Crystal & Theory & Energy per atom referenced to the I4/mmm structure [meV atom⁻¹] \\
\hline
zinc-blende tin monotelluride & PET-MAD-S 1.6 (machine-learned potential) & 289.1 \\